Calculated properties

At the vdW-DF-cx level, Nb2PtAl3 (#194) shows a conventional cell volume of 187.1 Å³ and a number of atoms in the cell of 12.
At the r²SCAN+U level, BaNd2CoO5 (Immm) shows a conventional cell volume of 270.9 Å³ and a number of atoms in the cell of 18.
According to r²SCAN+SOC, Ir2Rh (Immm) has a conventional cell volume of 84.27 Å³ and a number of formula units Z of 2.
At the N12 level, Si shows a conventional cell volume (8 atoms) of 154.1 Å³.
At the DFT (PBEsol) level, Ga3As2Sb (#44) shows a conventional cell volume (12 atoms) of 294.3 Å³.
According to HSE06 hybrid DFT, LiFeF4 (#65) has a conventional cell volume of 133.1 Å³ and a number of atoms in the cell of 12.
At the DFT (PBEsol) level, Pt2B (P4/mmm) shows a conventional cell volume (Z = 1) of 38.35 Å³.
At the r2SCAN meta-GGA level, BaCdPCl (#160) shows a conventional cell volume (hexagonal axes) of 361.6 Å³, a number of formula units Z of 3 and a volume per atom of 30.13 Å³.
At the DFT (PBE) level, SrAu3Ge (P4mm) shows a conventional cell volume (Z = 1) of 114.3 Å³.
At the HSE06 hybrid DFT level, Zr2CdN (#63) shows a conventional cell volume of 270.9 Å³, a number of formula units Z of 4 and a volume per atom of 16.93 Å³.
According to r2SCAN meta-GGA, Eu2(CO3)3 (#5) has a conventional cell volume of 799.1 Å³ and a number of atoms in the cell of 56.
At the DFT-LDA level, Cr3Co2AsN (#227) shows a conventional cell volume of 1120 Å³, a number of atoms in the cell of 112 and a volume per atom of 10.00 Å³.
According to vdW-DF-cx, Ge2SnCl4F4 (#12) has a conventional cell volume of 454.7 Å³ and a number of atoms in the cell of 22.
At the DFT-LDA level, La2MoSbSe2 (P-4m2) shows a conventional cell volume (6 atoms) of 150.5 Å³.
According to HISS, CrIn (#227) has a conventional cell volume of 323.1 Å³ and a number of atoms in the cell of 16.
At the r2SCAN meta-GGA level, Fe5Co2Ni (#123) shows a conventional cell volume (Z = 1) of 91.76 Å³.
According to DFT-LDA, spinel Co3O4 has a conventional cell volume (56 atoms) of 491.1 Å³.
At the HSE06 hybrid DFT level, Ti2WPt (Fm-3m) shows a conventional cell volume of 244.6 Å³ and a number of atoms in the cell of 16.
According to Tersoff (force field), SiO2 (Pna21) has a conventional cell volume of 189.0 Å³ and a number of formula units Z of 4.
At the HSE06 hybrid DFT level, WIr4Al3 (P4/mmm) shows a conventional cell volume of 108.9 Å³ and a number of atoms in the cell of 8.
At the r²SCAN+rVV10 level, Ta2V3Mn (#166) shows a conventional cell volume (hexagonal axes) of 257.6 Å³, a number of atoms in the cell of 18 and a volume per atom of 14.31 Å³.
According to HSE06 hybrid DFT, ordered Hf0.5Zr0.5O2 (#4) has a conventional cell volume (12 atoms) of 134.5 Å³.
According to PBE+D3, RbPb2Cl5 (#14) has a conventional cell volume (32 atoms) of 903.7 Å³.
According to PET-OMat-S (machine-learned potential), La2Pt3AuSn2Si2 (#5) has a conventional cell volume (20 atoms) of 437.7 Å³.